Formula, Symmetry, Method, Remark, Result
NiAg3O6, Cmmm, vdW-DF, -, volume of the conventional unit cell (Z = 2) 271.5 Å³
La2Ni3MnPb4, P-4m2, DFT-PBEsol, not the ground state, unit-cell volume (Z = 1) 216.5 Å³
Ca2Zn4Al3Sn, C222, MACE-MPA-0 (machine-learned potential), -, cell volume 406.4 Å³; number of atoms in the cell 20
ZrNb2C2, R-3m, r2SCAN+D3(BJ)+SOC, -, "volume of the conventional unit cell (hexagonal axes, Z = 3) 203.1 Å³"